AlGa3As4 [Cm] was studied in PET-OMat-S (machine-learned potential), where its volume of the unit cell equals 759.8 Å³ and its number of formula units Z equals 4. Zr3MoRu2 [P4/mmm] was studied in DFT (LDA), where its unit cell volume equals 101.5 Å³, its number of atoms in the cell equals 6 and its volume per atom equals 16.92 Å³. MgTl2O2Cl4 [C2/m] was studied in r2SCAN+rVV10, where its volume of the unit cell equals 369.4 Å³ and its number of atoms in the cell equals 18. Within PET-OMat (a learned potential that was trained on PBE), at its own relaxed structure and not DFT's, L21 InMnNi2 is found to have a cell volume V (Z = 4) of 220.5 Å³ and a volume per atom of 13.78 Å³. Within vdW-DF3-opt2, In8P7As [F-43m] is found to have a volume of the conventional unit cell (64 atoms) of 1677 Å³. Within DFT-r2SCAN, Sr3Al2O5Te [P213] is found to have a unit cell volume of 848.8 Å³, a number of atoms in the cell of 44 and a volume per atom of 19.29 Å³. β-BiKS2 was studied in DFT-PBE, where its unit cell volume (hexagonal axes) equals 334.6 Å³ and its number of atoms in the cell equals 12. Within AM05, Fe3Pt [P4/mmm] is found to have a volume of the conventional unit cell (Z = 1) of 49.29 Å³ and a volume per atom of 12.32 Å³. Within BLYP, Cd2SeTe [R-3m] is found to have a unit cell volume (hexagonal axes) of 338.2 Å³ and a number of atoms in the cell of 12. Within DFT-r2SCAN, In4Sb3Se [I-42m] is found to have a volume of the conventional unit cell of 561.5 Å³, a number of atoms in the cell of 16 and a volume per atom of 35.09 Å³. SnP [R3m] was studied in r2SCAN+rVV10, where its volume of the conventional unit cell (hexagonal axes, 12 atoms) equals 319.2 Å³. Pd3In2 [P-3m1] was studied in PET-OMat-S (machine-learned potential), where its conventional cell volume equals 97.92 Å³ and its number of formula units Z equals 1. Fe3NdB4 [Pm] was studied in DFT-PBE, where its cell volume (8 atoms) equals 83.94 Å³ and its volume per atom equals 10.49 Å³. m-ZrO2 was studied in rigid-ion Morse (force field), where its unit cell volume (12 atoms) equals 141.6 Å³. Within DFT-PBEsol, BaSr2Y3Ag3In3 [Imm2] is found to have a unit cell volume of 662.1 Å³, a number of atoms in the cell of 24 and a volume per atom of 27.59 Å³. Ga2AuPdLa [P4/nmm] was studied in DFT-r2SCAN, where its unit cell volume equals 202.3 Å³ and its number of formula units Z equals 2. Within DFT-PBE, HfSO5 [Pnma] is found to have a unit cell volume (Z = 4) of 449.4 Å³. Within DFT (LDA), PdV [Pm-3m] is found to have a cell volume of 27.89 Å³, a number of formula units Z of 1 and a volume per atom of 13.94 Å³. Mg2Sc6BO [Fm-3m] was studied in WC, where its cell volume equals 768.0 Å³ and its number of formula units Z equals 4. Within DFT (LDA), SnCa3I8 [P3m1] is found to have a cell volume (12 atoms) of 449.0 Å³ and a volume per atom of 37.41 Å³. Within SevenNet-l3i5 (machine-learned potential), δ-MoN [P63mc] is found to have a cell volume V (Z = 8) of 164.1 Å³ and a volume per atom of 10.26 Å³. Within DFT-HSE06, PdGa [Pm-3m] is found to have a unit cell volume of 29.39 Å³ and a number of atoms in the cell of 2. Within DFT-r2SCAN, Cu2MgSiSe4 [Pmn21] is found to have a unit cell volume of 350.6 Å³ and a number of formula units Z of 2. Within r2SCAN+D4, Ga3InP4 [Pmm2] is found to have a volume of the conventional unit cell (8 atoms) of 170.3 Å³ and a volume per atom of 21.29 Å³.